compound	symmetry	method	remark	result
YRu	Pm-3m, cubic	WC	-	unit cell volume (2 atoms) 38.06 Å³
LiAuSe	P63/mmc, hexagonal	PET-MAD-S 1.6 (machine-learned potential)	-	conventional cell volume 121.7 Å³; number of formula units Z 2; volume per atom 20.28 Å³
LaCoCu2	R3m, rhombohedral	WC	-	cell volume V (hexagonal axes) 205.7 Å³; number of formula units Z 3
RaZrS3	I4/mcm, tetragonal	r²SCAN+rVV10	-	cell volume V (20 atoms) 509.8 Å³
cubic lead hafnate	Pm-3m, cubic	DFT (r2SCAN)	-	conventional cell volume 69.86 Å³; number of formula units Z 1; volume per atom 13.97 Å³
Lu2HgS4	Fd-3m, cubic	DFT (PBEsol)	-	conventional cell volume (Z = 8) 1323 Å³
LaNd3Zr4O14	R-3m	DFT (PBEsol)	-	volume of the conventional unit cell (hexagonal axes) 901.5 Å³; number of atoms in the cell 66
CoTa	Pm-3m, cubic	PET-OMat-S (machine-learned potential)	not the ground state	volume of the conventional unit cell 29.11 Å³; number of atoms in the cell 2; volume per atom 14.56 Å³
zirconium titanate	I41md, tetragonal	rigid-ion Morse (force field)	-	volume of the unit cell 280.8 Å³; number of atoms in the cell 24; volume per atom 11.70 Å³
zinc-blende indium phosphide	-	vdW-DF3-opt2	-	volume of the unit cell 207.1 Å³; number of formula units Z 4
YTiRuO6	P312, trigonal	DFT (r2SCAN)	-	cell volume (Z = 1) 109.4 Å³
ErSmMn3Co14	R3m	DFT (PBE)	-	volume of the conventional unit cell (hexagonal axes, 57 atoms) 748.4 Å³
Li2TaNbO6	R3, rhombohedral	PET-OMat-S (machine-learned potential)	-	unit cell volume (hexagonal axes) 328.0 Å³; number of atoms in the cell 30
Sr2AgInAsPH2	Pmna, orthorhombic	DFT (r2SCAN)	-	volume of the unit cell (32 atoms) 642.6 Å³
InGaAlAs3	P3m1, trigonal	DFT (PBE)	-	cell volume 153.5 Å³; number of formula units Z 1
Ag6InSb	I4/mmm, tetragonal	hybrid DFT (HSE06)	-	cell volume 312.9 Å³; number of atoms in the cell 16